r²SCAN predicts that NiPtCu (space group Imm2) has a magnitude of CQ(Cu) of 3.95 MHz and a frequency of the uppermost Cu NQR line of 1.98 MHz. r²SCAN gives ScZr (space group C2/m) a magnitude of CQ(Zr) of 23.0 MHz and a frequency of the uppermost Zr NQR line of 6.39 MHz. r²SCAN predicts that CaCoGa6 (space group P4/mmm) has a magnitude of CQ(Co) of 3.78 MHz and a frequency of the uppermost Co NQR line of 0.811 MHz. r²SCAN+rVV10 predicts that ZnGa2Br8 (space group C2/m) has a magnitude of CQ(Ga) of 16.2 MHz and a frequency of the uppermost Ga NQR line of 9.20 MHz. r²SCAN+rVV10 gives BaYInBr6 (space group P-31c) a magnitude of CQ(Br) of 66.5 MHz and a frequency of the uppermost Br NQR line of 38.1 MHz. r²SCAN gives CaYCuZn (space group P4mm) a magnitude of CQ(Zn) of 0.502 MHz and a frequency of the uppermost Zn NQR line of 0.151 MHz. r²SCAN+rVV10 gives KMgAs (space group P4/nmm) a magnitude of CQ(Mg) of 2.69 MHz, a frequency of the uppermost Mg NQR line of 0.808 MHz, an As-site Vzz of 1.10 ×10²¹ V/m², an electric field gradient asymmetry η at the arsenic nucleus of 0.00, a magnitude of CQ(As) of 8.30 MHz and a frequency of the uppermost As NQR line of 4.15 MHz. r²SCAN gives ScTaRu2 (space group P4/mmm) a magnitude of CQ(Ta) of 12.6 MHz, a frequency of the uppermost Ta NQR line of 2.71 MHz, a Ru-site Vzz of 0.64 ×10²¹ V/m², an electric field gradient asymmetry η at the ruthenium nucleus of 0.00, a magnitude of CQ(Ru) of 7.08 MHz and a frequency of the uppermost Ru NQR line of 2.12 MHz. r²SCAN+U predicts that LiCrGe2O6 pyroxene has a magnitude of CQ(Cr) of 5.36 MHz and a frequency of the uppermost Cr NQR line of 2.79 MHz. r²SCAN+U predicts that NaLiMnO3 (space group C2/m) has a magnitude of CQ(Mn) of 14.3 MHz and a frequency of the uppermost Mn NQR line of 4.27 MHz. r²SCAN predicts that RbKZnPb (space group Amm2) has a magnitude of CQ(K) of 1.17 MHz, a frequency of the uppermost K NQR line of 0.609 MHz, a Zn-site Vzz of -11.7 ×10²¹ V/m², an electric field gradient asymmetry η at the zinc nucleus of 0.32, a magnitude of CQ(Zn) of 34.5 MHz and a frequency of the uppermost Zn NQR line of 10.2 MHz. r²SCAN+U predicts that TaVO4 (space group Cmmm) has a magnitude of CQ(V) of 10.4 MHz and a frequency of the uppermost V NQR line of 2.22 MHz.